{"formula": "wolframite-type MgWO4", "sg": "P2/c", "xc": "PBE+U", "cell volume V [Å³]": 135.7, "number of formula units Z": 2, "volume per atom [Å³]": 11.31}
{"formula": "Ba2Au2Te2S", "sg": "No. 166", "xc": "DFT (PBE)", "cell volume V (hexagonal axes, 21 atoms) [Å³]": 702.7, "volume per atom [Å³]": 33.46}
{"formula": "HP2O2F3", "sg": "No. 2", "xc": "r2SCAN+D4", "cell volume V (Z = 2) [Å³]": 221.4}
{"formula": "BaAg2Ga", "sg": "R-3m", "xc": "HSE06 hybrid DFT", "cell volume V (hexagonal axes) [Å³]": 327.3, "number of formula units Z": 3}
{"formula": "SnPdTe3Se", "sg": "No. 156", "xc": "PET-OMAD-S (machine-learned potential)", "cell volume V (6 atoms) [Å³]": 151.6, "volume per atom [Å³]": 25.27}
{"formula": "LiPS4", "sg": "C2/m", "xc": "r2SCAN meta-GGA", "cell volume V (24 atoms) [Å³]": 594.5}
{"formula": "NaBiTeSe", "sg": "No. 160", "xc": "r2SCAN meta-GGA", "cell volume V (hexagonal axes, Z = 3) [Å³]": 357.1}
{"formula": "strontium lead oxide (SrPbO2)", "sg": "No. 9", "xc": "r2SCAN+rVV10", "cell volume V [Å³]": 280.0, "number of atoms in the cell": 16}
{"formula": "sigma-Ta2Al", "xc": "EAM (force field)", "cell volume V (Z = 10) [Å³]": 544.3}
{"formula": "C6H6O8N4", "sg": "No. 14", "xc": "r2SCAN+rVV10", "cell volume V (Z = 2) [Å³]": 453.1}
{"formula": "zirconium nickel silicide (ZrNiSi2)", "sg": "No. 63", "xc": "r2SCAN meta-GGA", "cell volume V (Z = 4) [Å³]": 232.5, "volume per atom [Å³]": 14.53}
{"formula": "BaSrNiPoO6", "sg": "No. 216", "xc": "r2SCAN+U", "cell volume V (40 atoms) [Å³]": 547.2, "volume per atom [Å³]": 13.68}
{"formula": "CeVO4", "sg": "I41/amd", "xc": "HSEsol", "cell volume V [Å³]": 345.6, "number of formula units Z": 4, "volume per atom [Å³]": 14.40}
{"formula": "ScZr2In intermetallic", "sg": "No. 139", "xc": "DFT (PBEsol)", "cell volume V (8 atoms) [Å³]": 173.0}
{"formula": "Rb3LaBr6", "sg": "R-3", "xc": "r2SCAN0", "cell volume V (hexagonal axes) [Å³]": 1386, "number of formula units Z": 3}
{"formula": "magnesium cadmium mercury selenide (MgCd2HgSe4)", "sg": "No. 121", "xc": "DFT-LDA", "cell volume V [Å³]": 427.7, "number of formula units Z": 2, "volume per atom [Å³]": 26.73}
{"formula": "ordered Hf0.5Ti0.5S2", "sg": "No. 11", "xc": "PET-OMat-S (machine-learned potential)", "cell volume V [Å³]": 228.1, "number of atoms in the cell": 12}
{"formula": "RbFeP3O9", "sg": "No. 1", "xc": "r2SCAN+U", "cell volume V [Å³]": 223.7, "number of formula units Z": 1}
{"formula": "lithium tantalum niobium oxide (Li2TaNbO6)", "sg": "No. 146", "xc": "PET-OMAD-S (machine-learned potential)", "cell volume V (hexagonal axes) [Å³]": 332.0, "number of formula units Z": 3, "volume per atom [Å³]": 11.07}
{"formula": "barium hafnium oxide (Ba2HfO4)", "sg": "No. 139", "xc": "SevenNet-l3i5+D3(BJ) (machine-learned potential)", "cell volume V [Å³]": 235.2, "number of formula units Z": 2, "volume per atom [Å³]": 16.80}
{"formula": "rhodium silver telluride (RhAgTe4)", "sg": "No. 10", "xc": "HSE06 hybrid DFT", "cell volume V (Z = 1) [Å³]": 160.9}
{"formula": "yttrium palladium germanide (YPd2Ge2)", "sg": "No. 129", "xc": "DFT (PBEsol)", "cell volume V (Z = 2) [Å³]": 179.4}
{"formula": "SrNbNO2", "sg": "No. 123", "xc": "WC", "cell volume V [Å³]": 65.11, "number of atoms in the cell": 5, "volume per atom [Å³]": 13.02}
{"formula": "indium gallium arsenide (InGa3As4)", "sg": "No. 160", "xc": "MACE-MPA-0 (machine-learned potential)", "cell volume V (hexagonal axes) [Å³]": 604.5, "number of formula units Z": 3}